r²SCAN+rVV10 run on AgSn2SbTe4 in P2/m finished: colour CIELAB (L*) = 83, colour CIELAB (a*) = 5, colour CIELAB (b*) = -2, colour CIELAB (C*) = 5
PET-OMat-S (machine-learned potential) run on Pb2SnCd2Se5 in I4mm finished: volume = 27.3 Å³ per atom
r²SCAN+U run on columbite nickel(II) niobate finished: formation energy = -2.65 eV per atom
r²SCAN+rVV10 run on Cs2SiS3 in C2/m finished: rms displacement at 298 K (Cs, a) = 0.177 Å, rms displacement at 298 K (Cs, b) = 0.169 Å, rms displacement at 298 K (Cs, c) = 0.171 Å, rms displacement at 298 K (Si, a) = 0.142 Å, rms displacement at 298 K (Si, b) = 0.129 Å, rms displacement at 298 K (Si, c) = 0.131 Å
DFT (LDA) run on NaCl-type ytterbium(II) selenide finished: formation energy = -2.04 eV per atom; vs observed: formation enthalpy -443.9 kJ/mol, or -2.3 eV/atom (298 K, mean of second and third law, EuSe thermal functions used, Knudsen weight loss)
DFT-PBEsol run on MoSi2-type Au2Al in I4/mmm, under biaxial strain of +1% in the (110) plane finished: lowest optical phonon at the zone centre (negative if imaginary) = 80.75 cm⁻¹
DFT-r2SCAN run on platinum substitution for nickel at the NiSi2(110)/Si(110) interface, 1.59×10¹⁴ atoms/cm² (remark: another sort of site lies lower; an idealized interface; this method failed its lab check) finished: electron barrier = 0.34 eV, hole barrier = 0.44 eV
r²SCAN+rVV10 run on PuHCl4 in P-1 finished: electron mass (at 17° from b) = 15 m_e